DFT results

crystal & symmetry & measured & theory & result \\
\hline
ReTc$_{2}$O$_{6}$ & P2$_{1}$, #4 & - & r²SCAN & density 8.40 g/cm³; energy above competing phases 52 meV/atom; cohesive energy 5.74 eV/atom; states at Fermi level 0.25 per eV per atom \\
Mg$_{3}$TeO$_{6}$ (magnesium orthotellurate) & R$\bar{3}$, #148 & density 4.45 g/cm³ (single crystal, X-ray density, X-ray diffraction) & r²SCAN & density 4.47 g/cm³; energy above competing phases -49 meV/atom; cohesive energy 4.78 eV/atom \\
ScIrGa & Pnma & - & r²SCAN & density 10.02 g/cm³; cohesive energy 5.60 eV/atom; states at Fermi level 0.50 per eV per atom \\
HfIrBe & Pnma, #62 & - & GGA-PBE & density 14.34 g/cm³; cohesive energy 6.59 eV/atom; states at Fermi level 0.55 per eV per atom \\